Calculated properties

DFT-LDA predicts that MoIrCo6 in #123 (remark: doubtful: the smearing may have much effect on the result; another spin order may be lower) has a magnetic moment per formula unit of 2.72 μB.